According to LDA, NiFe2Te3 (No. 167) (remark: doubtful: it includes the strain energy of another functional's geometry) has an excess enthalpy over a mechanical mixture of P63/mmc FeTe and P63/mmc NiTe of 5.581 meV atom⁻¹.